Calculated properties

| crystal | space group | method | remark | ωLO(q → 0) [cm⁻¹] |
|---|---|---|---|---|
| sulvanite Cu3VS4 | P-43m, no. 215 | r²SCAN+D4 | the highest of several | 461 |